Simulation summary

DFT (r2SCAN) run on NaO2Pr (#141) (remark: other calculations of this phase find no net moment) finished: total spin moment = 2.0 μB per formula unit
RPBE run on rutile-type F2Fe (remark: in its own antiferromagnetic order) finished: total spin moment = 0.00 μB per formula unit
r²SCAN+rVV10 run on Bi3Te2Cl10 (P-1) finished: total spin moment = 0.00 μB per formula unit
HISS run on Co6Fe2Pd (#12) (remark: another spin order may be lower) finished: total spin moment = 17.98 μB per formula unit
DFT (PBE) run on Ag3CsSe2 (#12) finished: total spin moment = 0.00 μB per formula unit
optB86b-vdW run on Sb3Se4 (#166) finished: total spin moment = 0.00 μB per formula unit